Simulation summary

According to r²SCAN, Sc3NiRu2 (space group Cmmm) has an electrons per atom (filled shells, Sc 3d) of 1.8, a band centre from the Fermi level (filled shells, Sc 3d) of -1.92 eV, an electrons per atom (filled shells, Ni 3d) of 8.9, a band centre from the Fermi level (filled shells, Ni 3d) of -1.82 eV, an electrons per atom (filled shells, Ru 4d) of 7.6 and a band centre from the Fermi level (filled shells, Ru 4d) of -1.83 eV.
At the r²SCAN level, Sn$_4$In$_3$Mg (space group P4/mmm, no. 123) shows an electrons per atom (filled shells, Sn 5p) of 2.5 and a band centre from the Fermi level (filled shells, Sn 5p) of -3.01 eV.
According to r²SCAN, KH4C2PO6 (space group P21) has an electrons per atom (filled shells, K 3p) of 6.0, a band centre from the valence band top (filled shells, K 3p) of -10.77 eV, an electrons per atom (filled shells, H 1s) of 0.5, a band centre from the valence band top (filled shells, H 1s) of -5.58 eV, an electrons per atom (filled shells, C 2p) of 2.2 and a band centre from the valence band top (filled shells, C 2p) of -5.10 eV.
At the r²SCAN level, Bi$_2$CaO$_5$ (space group C2/c, no. 15) shows an electrons per atom (filled shells, Bi 6s) of 1.4, a band centre from the valence band top (filled shells, Bi 6s) of -9.16 eV, an electrons per atom (filled shells, Bi 6p) of 1.2, a band centre from the valence band top (filled shells, Bi 6p) of -4.59 eV, an electrons per atom (filled shells, O 2p) of 5.0 and a band centre from the valence band top (filled shells, O 2p) of -3.02 eV.
At the r²SCAN level, Ho$_2$O$_2$Se (space group P$\bar{3}$m1, no. 164) shows an electrons per atom (filled shells, Ho 5d) of 1.4, a band centre from the valence band top (filled shells, Ho 5d) of -3.59 eV, an electrons per atom (filled shells, O 2p) of 4.9, a band centre from the valence band top (filled shells, O 2p) of -3.55 eV, an electrons per atom (filled shells, Se 4p) of 4.7 and a band centre from the valence band top (filled shells, Se 4p) of -1.93 eV.
According to r²SCAN+U, CaLaCrTiO6 (space group Pc) has an electrons per atom (filled shells, La 5d) of 1.2, a band centre from the valence band top (filled shells, La 5d) of -3.67 eV, an electrons per atom (filled shells, La 4f) of 0.2, a band centre from the valence band top (filled shells, La 4f) of -2.60 eV, an electrons per atom (filled shells, Cr 3d) of 4.1 and a band centre from the valence band top (filled shells, Cr 3d) of -2.33 eV.
At the r²SCAN level, Ga$_2$Y$_2$Sr (space group P4/mbm, no. 127) shows an electrons per atom (filled shells, Y 4d) of 2.0, a band centre from the Fermi level (filled shells, Y 4d) of -1.39 eV, an electrons per atom (filled shells, Ga 4s) of 1.2, a band centre from the Fermi level (filled shells, Ga 4s) of -6.00 eV, an electrons per atom (filled shells, Ga 4p) of 2.6 and a band centre from the Fermi level (filled shells, Ga 4p) of -1.49 eV.
According to r²SCAN+rVV10, Bi$_2$In$_6$Ag (space group P2$_1$/c, no. 14) has an electrons per atom (filled shells, Bi 6s) of 1.8, a band centre from the Fermi level (filled shells, Bi 6s) of -10.64 eV, an electrons per atom (filled shells, Bi 6p) of 3.0 and a band centre from the Fermi level (filled shells, Bi 6p) of -2.92 eV.
At the r²SCAN level, TiV2Au (space group Ama2) shows an electrons per atom (filled shells, Ti 3d) of 3.0, a band centre from the Fermi level (filled shells, Ti 3d) of -1.60 eV, an electrons per atom (filled shells, V 3d) of 4.0, a band centre from the Fermi level (filled shells, V 3d) of -1.35 eV, an electrons per atom (filled shells, Au 5d) of 9.4 and a band centre from the Fermi level (filled shells, Au 5d) of -5.79 eV.
At the r²SCAN+rVV10 level, SnRbCsSe$_2$S (space group C2/m, no. 12) shows an electrons per atom (filled shells, Cs 5p) of 6.0, a band centre from the valence band top (filled shells, Cs 5p) of -7.57 eV, an electrons per atom (filled shells, Rb 4p) of 6.0, a band centre from the valence band top (filled shells, Rb 4p) of -10.07 eV, an electrons per atom (filled shells, Sn 5s) of 1.2 and a band centre from the valence band top (filled shells, Sn 5s) of -7.67 eV.
At the r²SCAN level, GaRu$_5$Hf$_2$B$_2$ (space group P4/mbm, no. 127) shows an electrons per atom (filled shells, Hf 5d) of 2.8, a band centre from the Fermi level (filled shells, Hf 5d) of -2.75 eV, an electrons per atom (filled shells, Ru 4d) of 7.3, a band centre from the Fermi level (filled shells, Ru 4d) of -2.54 eV, an electrons per atom (filled shells, Ga 4s) of 1.0 and a band centre from the Fermi level (filled shells, Ga 4s) of -7.17 eV.
At the r²SCAN level, RhInMgO$_4$ (space group P4$_1$22, no. 91) shows an electrons per atom (filled shells, In 5s) of 0.6, a band centre from the valence band top (filled shells, In 5s) of -5.98 eV, an electrons per atom (filled shells, In 5p) of 0.7, a band centre from the valence band top (filled shells, In 5p) of -4.93 eV, an electrons per atom (filled shells, Rh 4d) of 7.3 and a band centre from the valence band top (filled shells, Rh 4d) of -2.12 eV.
According to r²SCAN, Ag$_4$Sb$_3$S$_8$ (space group R$\bar{3}$m, no. 166) has an electrons per atom (filled shells, Ag 4d) of 9.8, a band centre from the Fermi level (filled shells, Ag 4d) of -3.84 eV, an electrons per atom (filled shells, Sb 5s) of 1.8, a band centre from the Fermi level (filled shells, Sb 5s) of -8.91 eV, an electrons per atom (filled shells, Sb 5p) of 2.3 and an electrons per atom (filled shells, S 3p) of 4.7.
At the r²SCAN+rVV10 level, CrRbP$_2$Se$_5$S$_2$ (space group C2, no. 5) shows an electrons per atom (filled shells, Rb 4p) of 6.0, a band centre from the valence band top (filled shells, Rb 4p) of -10.60 eV, an electrons per atom (filled shells, Cr 3d) of 4.7, a band centre from the valence band top (filled shells, Cr 3d) of -1.85 eV, an electrons per atom (filled shells, P 3p) of 2.9 and an electrons per atom (filled shells, Se 4p) of 4.4.
According to r²SCAN, Ga$_3$IrNb$_{12}$ (space group Pmmm, no. 47) has an electrons per atom (filled shells, Ga 4p) of 2.3 and a band centre from the Fermi level (filled shells, Ga 4p) of -2.74 eV.
According to r²SCAN+rVV10, InBa$_7$Sb$_2$O$_2$ (space group I4/mmm, no. 139) has an electrons per atom (filled shells, Sb 5s) of 1.8, a band centre from the Fermi level (filled shells, Sb 5s) of -8.64 eV, an electrons per atom (filled shells, Sb 5p) of 4.8, a band centre from the Fermi level (filled shells, Sb 5p) of -1.86 eV, an electrons per atom (filled shells, O 2p) of 5.3 and a band centre from the Fermi level (filled shells, O 2p) of -3.66 eV.